1. CaSn(BO3)2 (R-3): r2SCAN+U, scaled to measurement Mn²⁺ emission energy (r2SCAN+U) 2.30 eV
2. MgS (P63/mmc): r2SCAN+U, scaled to measurement Mn²⁺ emission energy (r2SCAN+U) 1.81 eV